Calculated properties

## monoclinic AsSF (space group No. 11)
DFT-HSE06 results
electronic permittivity: 4.34
refractive index: 2.08
birefringence: 0.760
reflectance below the gap: 0.124
electronic polarisability: 7.78 Å³ per formula unit